We ran MACE-MPA-0 (machine-learned potential) on monoclinic Co2 Cu1 O4 Pt1 [P2/c, monoclinic] (under 6 GPa pressure) and found that its volume is 10.2 Å³/atom.